Formula & Symmetry & Case & Functional & Remark & Result \\
\hline
Ni$_5$Ge$_2$ (nickel germanide) & P6$_3$cm & F at an interstitial site & GGA-PBEsol & with one Ni atom pushed out of its site & single-atom fluorine binding energy in the host 0.31 eV; V(host + one F atom) − V(host) 8.4 Å3 \\
Nd$_2$Sb (neodymium antimonide) & I4/mmm & - & r2SCAN+rVV10 & - & neodymium 5d density of states at the Fermi energy per eV per neodymium atom 1.14; antimony 5s density of states at the Fermi energy per eV per antimony atom 0.007; antimony 5p density of states at the Fermi energy per eV per antimony atom 0.083 \\
intermetallic Sc$_4$Co$_3$Ag & P4/mmm & - & r²SCAN & - & mean Bader charge on scandium atoms 1.44 e; mean Bader charge on cobalt atoms -1.52 e; mean Bader charge on silver atoms -1.17 e \\
ZrSiO4 & I41/amd & F on O's site next to La on Zr's site & PBE0 & - & association energy ((F$_\text{O}$–La$_\text{Zr}$)$^{•}$ formed from F$_\text{O}^{•}$ + La$_\text{Zr}^{×}$, isolated defects minus complex) 0.35 eV; association energy ((F$_\text{O}$–La$_\text{Zr}$)$^{×}$ formed from F$_\text{O}^{•}$ + La$_\text{Zr}$′, isolated defects minus complex) 0.59 eV \\
Sc$_2$AlCrS$_6$ (scandium aluminum chromium sulfide) & R3 & - & r²SCAN & - & ⟨μ$_{spin}$(Cr)⟩ including induced moments 3 μB \\
AmTc2O8 & P-3m1 & - & r2SCAN+rVV10 & - & optical reflectivity R at 450 nm 16 %; optical reflectivity R at 550 nm 18 %; optical reflectivity R at 633 nm 13 %; optical reflectivity R at 650 nm 11 % \\
(11$\bar{2}$0)-oriented PbMnTeO$_6$ surface & P312 & 7.7 Å thick layer & HLE16 & not the ground state & computed bandgap 0.59 eV \\
scandium orthotantalate & I$\bar{4}$m2 & temperature: 300, mass of: Ta, mass: 121.8 & Boltzmann equation in r2SCAN, with Ta's mass set to 121.8 & - & orientation-averaged phonon thermal conductivity at 300 K from the Boltzmann transport equation using r²SCAN and a modified mass for one element 12.57 W/m-K; maximum directional κ$_L$ at 300 K from the r2SCAN phonon Boltzmann transport equation with one element's mass modified 16.29 W/m-K; lattice thermal conductivity along the least conductive direction at 300 K (BTE, r2SCAN, one element's atomic mass modified) 5.14 W/m-K; κ$_L$,max/κ$_L$,min at 300 K (r²SCAN, BTE, mass of one element modified) 3.17; orientationally averaged lattice thermal conductivity κ$_l$ at 300 K with monoisotopic elements and mass substitution on one species (Peierls–Boltzmann equation, r2SCAN) 12.58 W/m-K; average phonon linewidth-to-frequency ratio at 300 K from the r2SCAN Boltzmann transport equation with the mass of one element modified 1.92 % \\
Na$_2$LiScBr$_6$ (sodium lithium scandium bromide) & R3 & - & HSE & - & computed smallest valence-to-conduction band separation at the same k-point 4.63 eV; computed fundamental gap including spin–orbit effects 4.43 eV; computed E$_g$^dir (with SOC) 4.49 eV \\
PO$_2$ & Pnma & - & HSE & - & computed bandgap 6.71 eV \\
cubic boron monoarsenide & - & Be-for-B substitution & HSE & shallow levels aren't counted & only stable charge state -1 e \\
a-Hf$_{16.2}$W$_{8.5}$Ge$_{3.7}$Ti$_{2.1}$O$_{69.5}$ & - & - & r2SCAN+rVV10 & a learned potential made the glass; the cells have voids; this method failed its lab check; its conductivities tend to be low & harmonic (Allen-Feldman) thermal conductivity at 600 K 0.716 W/m-K \\
CuSc$_3$SiSe$_7$ & P6$_3$ & - & GGA-PBEsol & - & conduction-band effective mass 0.51 m_e \\
La$_4$AgS$_7$ (lanthanum silver sulfide) & C2/m & biaxially strained by +1.2% in the (010) plane & r²SCAN & - & unit-cell edge length a 15.55 Å; lattice constant b 4.845 Å; lattice parameter c 10.83 Å; crystal density 4.798 g cm⁻³; mean NN distance 2.691 Å; shortest La–neighbor distance in the first coordination shell 2.761 Å \\
ThRuOsGe$_2$ (thorium ruthenium osmium germanide) & I$\bar{4}$m2 & - & r²SCAN & - & ΔE$_f$ -0.62 eV per atom \\
(010)-oriented In$_2$GeTe$_3$ surface & Immm & - & r²SCAN & - & WF 4.35 eV \\
intermetallic LaNiCu$_4$ & P$\bar{6}$m2 & - & r²SCAN & - & perceptual lightness L* 81; a* coordinate in CIELAB color space 1; CIE 1976 b* coordinate 9; chroma C* 9 \\
(01$\bar{1}$)-oriented Ca$_7$AgO$_{16}$ surface & P1 & - & r²SCAN & may be polar & surface energy γ 0.67 J/m² \\
cobalt tetraborate & Cmcm & - & HSE & - & maximum absolute local magnetic moment on Co (atomic-sphere integration) 2.62 μB \\
MgNi3In2 & Cmmm & - & r²SCAN & - & modulus of rigidity 45.6 GPa; Young modulus 122 GPa; lateral contraction ratio ν 0.33; crystal density 8.12 g cm⁻³; bulk modulus 122 GPa; universal anisotropy factor A$_U$ 3.2 \\
AgCdAlTe$_3$ (silver cadmium aluminum telluride) & Cm & Cd vacancy & r2SCAN+rVV10 with HSE06 band edges & further charges may be stable & number of singly occupied orbitals in the -1 charge state 1; number of singly occupied orbitals in the -2 charge state 0.00 \\
Cs$_3$Rb$_2$CuSb$_2$ (cesium rubidium copper antimonide) & R$\bar{3}$m & neutral Sb vacancy, supercell size: 32 atoms & HLE16 & doubtful & computed maximum gap around the Fermi energy 0.281 eV \\
Ta3Nb2TiC6 & P1 & neutral Nb vacancy (site 1 of 2), 24-atom cell & r2SCAN+SOC & - & electronic DOS in a window of about ±0.4 eV centered on the Fermi energy 0.256 states/eV per atom \\
C$_2$H$_4$F$_2$O$_6$Pb$_2$S$_2$ & C2/c & - & r2SCAN+rVV10 & - & conduction-band effective mass 2.20 m_e \\